{"compound": "BaLaAgSe2S", "space_group": "#63", "method": "r²SCAN+rVV10", "La-site V_zz [×10²¹ V/m²]": 3.26, "quadrupole asymmetry parameter for lanthanum": 0.43, "magnitude of C_Q(La) [MHz]": 16.2, "highest ν_NQR(La) [MHz]": 3.41, "Se-site V_zz [×10²¹ V/m²]": 12.2, "quadrupole asymmetry parameter for selenium": 0.09}